Computed values

ordered CdS0.75Se0.25 (Pm, no. 6) / DFT (r2SCAN) / volume of the unit cell (8 atoms): 210.4 Å³
Sr3CrO5 (Pmmm) / r2SCAN+U+rVV10 / volume of the unit cell: 123.9 Å³ / number of atoms in the cell: 9
C14H14CoN8O2 (P21/c, no. 14) / r2SCAN+rVV10 / volume of the unit cell (78 atoms): 743.3 Å³
Cd4ZnS4Se (R3m) / SevenNet-0 (machine-learned potential) / volume of the unit cell (hexagonal axes): 770.5 Å³ / number of atoms in the cell: 30
YPb2 intermetallic (P21/m, no. 11) / MACE-MPA-0 (machine-learned potential) / volume of the unit cell: 174.4 Å³ / number of formula units Z: 2
Y3Mg7Cu2 (R-3m) / DFT (r2SCAN) / volume of the unit cell (hexagonal axes): 827.6 Å³ / number of formula units Z: 3
Pb2Sn4STe5 (P3m1, no. 156) / DFT (PBEsol) / volume of the unit cell: 365.7 Å³ / number of atoms in the cell: 12
CoK2Cl2F2 (C2/m, no. 12) / r2SCAN+U / volume of the unit cell: 288.7 Å³ / number of formula units Z: 2
Ba2CdB2O6 (R-3m, no. 166) / hybrid DFT (HSE06) / volume of the unit cell (hexagonal axes): 451.1 Å³ / number of formula units Z: 3
CuAu-ordered In0.5Ga0.5P (P-4m2, no. 115) / DFT (LDA) / volume of the unit cell (4 atoms): 89.76 Å³
4H-Ag (P63/mmc, no. 194) / DFT (PBEsol) / volume of the unit cell (4 atoms): 66.63 Å³
Ba4SbI5 (Immm, no. 71) / DFT (PBEsol) / volume of the unit cell: 931.5 Å³ / number of formula units Z: 2 / volume per atom: 46.57 Å³
Mn2RuGe (Ama2) / PET-OMat-S (machine-learned potential) / volume of the unit cell (16 atoms): 204.5 Å³
PbNb2O6 (P-31c) / DFT (r2SCAN) / volume of the unit cell (18 atoms): 262.1 Å³
potassium molybdenum sulfide KMoS2 (P-1, no. 2) / SevenNet-l3i5 (machine-learned potential) (remark: doubtful) / volume of the unit cell: 318.3 Å³ / number of formula units Z: 4
Rh3BSb (P63/mmc, no. 194) / DFT (r2SCAN) / volume of the unit cell: 281.0 Å³ / number of formula units Z: 4